[r²SCAN] ThCa2Li4As4 [Immm]: volume = 20 Å^3/atom
[GGA-PBEsol] TiPtCoCu [Pmmm]: volume = 13 Å^3/atom